Simulation summary

PF3 (Cm) was studied in r2SCAN+rVV10, where its total magnetic moment per atom equals 0.00 μB/atom.
Within r2SCAN+U, SrZnNiO₃ (P2₁/m) is found to have a total magnetic moment per atom of 0.00 μB/atom.